Calculated properties

## Mg-Zr-Ru-Rh compound MgZrRuRh [P4mm, no. 99], Cu atom occupying a Mg lattice site ($\mathrm{Cu_{Mg}}$), substituted fraction x = 1/8
r2SCAN results
near-Fermi-level density of states (DOS, window half-width ≈ 0.4 eV): 0.482 states/eV per atom

## C15 Rh$_2$Lu [Fd-3m, no. 227]
optB88-vdW results
near-Fermi-level density of states (DOS, window half-width ≈ 0.4 eV): 0.721 states/eV per atom